Computed values

harmonic phonons in HSE06 (as a correction to r²SCAN's) run on lithium magnesium neptunium oxide Li₈MgNp₂O₁₂ in P1̄, No. 2, element: Np finished: HSE06 ratio of the top to the bottom of the first phonon gap (1 if gapless) = 1.03, HSE06 zero-point energy = 66.0 meV per atom, HSE06 vibrational entropy S_vib at 298 K = 419 J/(mol K), HSE06 harmonic constant-volume heat capacity C_V at 298 K = 444 J/(mol K), HSE06 Np-projected mean phonon frequency = 185 cm-1, ⟨F⟩_Np (HSE06) = 977 N/m